Calculated properties

* ScRhCuAl [F-43m]: r²SCAN unit cell volume 237.8 Å³, number of formula units Z 4
* alpha-CrF4 [P4_2/mnm, No. 136]: r²SCAN volume of the unit cell (20 atoms) 255.4 Å³